Compound, Symmetry, Method, Result
RhPt5Ru4, P4/mmm, DFT-PBEsol, cell volume V (Z = 1) 141.6 Å³; volume per atom 14.16 Å³
GaSrSbO5, "P-1, No. 2", DFT (r2SCAN), cell volume V (16 atoms) 213.6 Å³